* Hf2CAs in P63/mmc, (20-21) surface: PBEsol surface energy 1.91 J/m²
* cesium lutetium cadmium telluride (CsLuCdTe3) in Cmcm, electrons as charge carriers: r2SCAN with spin–orbit coupling Seebeck coefficient at 600 K (doping 1e+18 per cm³) -572 μV/K, Seebeck coefficient at 600 K (doping 1e+19 per cm³) -374 μV/K, Seebeck coefficient at 600 K (doping 1e+20 per cm³) -184 μV/K, Seebeck coefficient at 600 K (doping 1e+21 per cm³) -56 μV/K
* platinum gallium germanide (Pt2Ga3Ge) in Pn-3m: r2SCAN formation energy -0.55 eV per atom
* sodium chromium titanium sulfide (Na3Cr2TiS6) in C2/m: r2SCAN with spin–orbit coupling orbital moments (spins along b, Cr) -0.018 μB, orbital moments (spins along b, Ti) -0.018 μB, orbital moments (spins along [1 0 −0.04], Cr) -0.019 μB, orbital moments (spins along [1 0 −0.04], Ti) -0.019 μB